DFT results

At the HSE06 with r²SCAN's spin-orbit shift level, a MoSe2/PdSe2 heterobilayer shows a theoretical bandgap of PdSe2 of 2.25 eV and a theoretical bandgap of MoSe2 of 1.79 eV.
At the r²SCAN+U level, VMoF7 [Imma] shows a G-modulus of 18 GPa and a modulus of elasticity of 43 GPa.